Calculated properties

At the r2SCAN meta-GGA level, La3O3Cl (R-3) shows a distance to the next valence band of its spin of 0.07 eV.